crystal & space group & case & theory & remark & Seebeck coefficient at 300 K (doping 1e+18 per cm³) [μV/K] & Seebeck coefficient at 300 K (doping 1e+19 per cm³) [μV/K] & Seebeck coefficient at 300 K (doping 1e+20 per cm³) [μV/K] & Seebeck coefficient at 300 K (doping 1e+21 per cm³) [μV/K] \\
\hline
AgTeO$_3$ & P2$_1$/m & positive charge carriers (holes) & HSE06 with spin–orbit coupling & - & 644 & 446 & 253 & 94 \\
Ni2In-type calcium difluoride & - & positive charge carriers (holes) & r²SCAN with spin–orbit coupling & - & 670 & 472 & 279 & 120 \\
Ga$_2$AlN$_3$ & Imm2 & positive charge carriers (holes) & r²SCAN with spin–orbit coupling & - & 618 & 422 & 243 & 104 \\
MgCdSe2 & P-4m2 & holes & r²SCAN with spin–orbit coupling & - & 535 & 343 & 176 & 63 \\
Ca$_2$Ni$_3$O$_8$ & C2/m & mobile electrons & r²SCAN+U with spin–orbit coupling & The undoped crystal's own electrons and holes change the coefficient by 10 μV/K or more up to 10¹⁹ per cm³ at 900 K, and the second set's often at heavier doping and lower temperature too. Those values hang on the gap, and on giving electrons and holes the same relaxation time. HSE06 gives these bands a gap of 2.47 eV & -698 & -500 & -303 & -118 \\
MgTiF$_6$ (magnesium fluorotitanate) & R$\bar{3}$ & positive charge carriers (holes) & HSE06 with spin–orbit coupling & The holes are so heavy that they may hop rather than move in bands, which the calculation assumes & 840 & 642 & 444 & 251 \\
Ag2PdF6 & P42/mnm & holes & r²SCAN with spin–orbit coupling & The undoped crystal's own electrons and holes change the coefficient by 10 μV/K or more up to 10¹⁸ per cm³ at 600 K and up to 10²⁰ at 900 K, and the second set's often at heavier doping and lower temperature too. Those values, of which some even have their sign reversed, hang on the gap, and on giving electrons and holes the same relaxation time. r2SCAN usually makes a gap too narrow; The holes are so heavy that they may hop rather than move in bands, which the calculation assumes & 790 & 592 & 394 & 202 \\
lakargiite (calcium zirconium trioxide) & - & positive charge carriers (holes) & HSE06 with spin–orbit coupling & - & 644 & 447 & 263 & 138 \\
W$_3$MoSe$_4$S$_4$ & P$\bar{6}$m2 & positive charge carriers (holes) & HSE06 with spin–orbit coupling & - & 404 & 207 & 55 & 29 \\
KSCN (potassium sulfocyanide) & Pbcm & positive charge carriers (holes) & r²SCAN with spin–orbit coupling & - & 633 & 435 & 242 & 79 \\
BaAl$_2$Te$_4$ & P4/nbm & positive charge carriers (holes) & r²SCAN with spin–orbit coupling & - & 525 & 332 & 164 & 44 \\
BaSr$_2$MgSi$_2$O$_8$ & P$\bar{3}$m1 & positive charge carriers (holes) & r²SCAN with spin–orbit coupling & - & 745 & 547 & 351 & 171 \\
Ba2LuTaO6 & Fm-3m & holes & r²SCAN with spin–orbit coupling & - & 707 & 509 & 312 & 134 \\
SrSn2F6 & C2/c & electrons & HSE06 with spin–orbit coupling & - & -610 & -413 & -222 & -71 \\
zabuyelite (dilithium carbonate) & - & mobile electrons & HSE06 with spin–orbit coupling & - & -614 & -416 & -220 & -62 \\
CaSn2S3 & I4/mmm & electrons & HSE06 with spin–orbit coupling & - & -470 & -272 & -87 & -27 \\
Ba$_4$AgAuO$_6$ & Cmcm & mobile electrons & r²SCAN with spin–orbit coupling & - & -628 & -430 & -241 & -90 \\
delafossite AgRhO$_2$ & R$\bar{3}$m & positive charge carriers (holes) & r²SCAN with spin–orbit coupling & The undoped crystal's own electrons and holes change the coefficient by 10 μV/K or more up to 10¹⁸ per cm³ at 600 K and up to 10¹⁹ at 900 K, and the second set's often at heavier doping and lower temperature too. Those values, of which some even have their sign reversed, hang on the gap, and on giving electrons and holes the same relaxation time. r2SCAN usually makes a gap too narrow. HSE06 gives these bands a gap of 2.12 eV & 753 & 555 & 358 & 169 \\
wurtzite InN & P63mc & holes & r²SCAN with spin–orbit coupling & The undoped crystal's own electrons and holes change the coefficient by 10 μV/K or more up to 10¹⁹ per cm³ at 300 K, up to 10²⁰ at 600 K and up to 10²⁰ at 900 K, and the second set's often at heavier doping and lower temperature too. Those values, of which some even have their sign reversed, hang on the gap, and on giving electrons and holes the same relaxation time. r2SCAN usually makes a gap too narrow. HSE06 gives these bands a gap of 0.68 eV & -78 & 275 & 229 & 80 \\
Au$_3$AsS$_3$ & R3c & positive charge carriers (holes) & r²SCAN with spin–orbit coupling & - & 557 & 361 & 189 & 88 \\
AgCuIn$_2$Se$_4$ & I$\bar{4}$ & positive charge carriers (holes) & r²SCAN with spin–orbit coupling & The undoped crystal's own electrons and holes change the coefficient by 10 μV/K or more up to 10¹⁸ per cm³ at 300 K, up to 10¹⁹ at 600 K and up to 10²⁰ at 900 K, and the second set's often at heavier doping and lower temperature too. Those values, of which some even have their sign reversed, hang on the gap, and on giving electrons and holes the same relaxation time. r2SCAN usually makes a gap too narrow. HSE06 gives these bands a gap of 0.77 eV & 120 & 320 & 168 & 70 \\
MgSn$_2$F$_6$ & P2$_1$/c & mobile electrons & r²SCAN with spin–orbit coupling & - & -555 & -359 & -182 & -58 \\
TlInS$_2$ (thallium indium sulfide) & R$\bar{3}$m & mobile electrons & r²SCAN with spin–orbit coupling & The undoped crystal's own electrons and holes change the coefficient by 10 μV/K or more up to 10¹⁸ per cm³ at 900 K, and the second set's often at heavier doping and lower temperature too. Those values hang on the gap, and on giving electrons and holes the same relaxation time. r2SCAN usually makes a gap too narrow. HSE06 gives these bands a gap of 1.21 eV & -466 & -276 & -124 & -32 \\
orthorhombic lithium magnesium nitride & - & mobile electrons & HSE06 with spin–orbit coupling & - & -454 & -266 & -112 & -29 \\